Calculated properties

* Bi2MgHfO6 (P21/c), at 300 K: DFT-r2SCAN cubic-to-harmonic force ratio in percent at classical thermal displacements 15, percentage of the inverse lifetime of heat-carrying phonons due to four-phonon collisions 21, coherences' conductivity κC as a percentage of total lattice thermal conductivity 27